* Mg$_{8}$Ag$_{6}$Al [#148]: DFT-r2SCAN unit cell volume (hexagonal axes) 915.3 Å³, number of formula units Z 3
* ScNi2Al [Fm-3m]: r2SCAN+rVV10 unit cell volume 215.0 Å³, number of atoms in the cell 16
* CsLaS$_{2}$ [#166]: DFT-PBEsol unit cell volume (hexagonal axes) 378.1 Å³, number of atoms in the cell 12
* InAs: DFT-PBEsol unit cell volume (8 atoms) 226.2 Å³, volume per atom 28.27 Å³
* V$_{3}$W$_{5}$Cu$_{2}$ [#123]: DFT-r2SCAN unit cell volume 143.1 Å³, number of formula units Z 1, volume per atom 14.31 Å³
* TiTa$_{2}$VCr$_{5}$ [#164]: DFT-r2SCAN unit cell volume (Z = 2) 247.0 Å³, volume per atom 13.72 Å³
* NbAu$_{3}$ [#166]: HSEsol (remark: doubtful: it relaxed to a cell whose proportions differ from the given one's by over 8%) unit cell volume (hexagonal axes) 208.5 Å³, number of formula units Z 3
* TiNi$_{5}$ [#65]: DFT-r2SCAN unit cell volume 132.8 Å³, number of formula units Z 2
* wurtzite ZnTe [#186]: DFT-PBE unit cell volume 118.2 Å³, number of formula units Z 2
* B2 RhAl: DFT-r2SCAN unit cell volume (Z = 1) 26.40 Å³, volume per atom 13.20 Å³
* Sr$_{2}$AuP [#160]: LC-ωPBE+SOC unit cell volume (hexagonal axes, Z = 3) 388.5 Å³, volume per atom 32.38 Å³
* K$_{2}$HF [#166]: r2SCAN+D4 unit cell volume (hexagonal axes, Z = 3) 242.2 Å³